compound  symmetry  method  birefringence  n  measured
CdZnP4  Pc  HSEsol, of the electrons alone, at long wavelengths  0.143  2.894  -
GeBO3  P21/c  HSE06, of the electrons alone, at long wavelengths  0.116  1.571  -
γ-Fe2SiO4  Fd-3m  HSE06, on the structure from r2SCAN+U, of the electrons alone, at long wavelengths  0.025  1.966  Fe2SiO4 (fayalite, Pnma): size of the birefringence = 0.051 (at 589 nm), refractive index = 1.86 (at 589 nm, anisotropic crystal)
NaBa₄Sc₂B₈O₁₈ICl₂  P4₂nm  r2SCAN, of the electrons alone, at long wavelengths  0.011  1.741  -